First-principles data

Compound & Symmetry & Theory & Result \\
\hline
Nb5MoB12 & P6/mmm & r2SCAN & volume of the conventional unit cell 164.5 Å³; number of atoms in the cell 18 \\
CsRbO & R-3m & r2SCAN & volume of the conventional unit cell (hexagonal axes, Z = 6) 567.5 Å³ \\
PtAgRu6 & P2/m & r2SCAN & volume of the conventional unit cell 113.4 Å³; number of atoms in the cell 8 \\
Ti3Ni20P6 & Fm-3m & r2SCAN & volume of the conventional unit cell (116 atoms) 1315 Å³ \\